Calculated properties

## Pb3GeO5 (P21)
r2SCAN+rVV10 results
unit-cell volume: 297.9 Å³
number of formula units Z: 2

## Cd<sub>5</sub>S<sub>2</sub>Se<sub>2</sub>Te (I-4m2)
PET-MAD-S 1.6 (machine-learned potential) results
unit-cell volume: 571.1 Å³
number of formula units Z: 2

## La<sub>4</sub>Ni<sub>3</sub>O<sub>10</sub> (Cmce)
AM05 results
unit-cell volume: 797.6 Å³
number of formula units Z: 4

## Pt<sub>2</sub>Pd<sub>10</sub>AsP (I4/mmm)
PET-MAD-S 1.6 (machine-learned potential) results
unit-cell volume: 430.1 Å³
number of formula units Z: 2
volume per atom: 15.36 Å³

## CaO (P6<sub>3</sub>/mmc)
PET-MAD-S 1.6 (machine-learned potential) results
unit-cell volume: 55.09 Å³
number of formula units Z: 2

## alpha-NaFeO2-type KBiSe<sub>2</sub>
BEEF-vdW results
unit-cell volume (hexagonal axes, 12 atoms): 384.0 Å³

## HfCu<sub>2</sub>Al<sub>5</sub> (I4/mmm)
DFT (r2SCAN) results
unit-cell volume: 238.6 Å³
number of atoms in the cell: 16

## ThPtP (I4<sub>1</sub>md)
DFT (PBEsol) results
unit-cell volume: 239.4 Å³
number of formula units Z: 4
volume per atom: 19.95 Å³

## K<sub>2</sub>Cs<sub>2</sub>SSe (P4mm)
DFT (LDA) results
unit-cell volume: 212.3 Å³
number of atoms in the cell: 6

## LaNi<sub>4</sub>Al<sub>2</sub> (I4/mmm)
DFT (PBEsol) results
unit-cell volume: 198.2 Å³
number of formula units Z: 2

## SrNiRuGe2 (I-4m2)
r2SCAN+rVV10 results
unit-cell volume (Z = 2): 182.7 Å³
volume per atom: 18.27 Å³

## TaNbN<sub>2</sub> (Imm2)
PET-MAD-S 1.6 (machine-learned potential) results
unit-cell volume (8 atoms): 86.52 Å³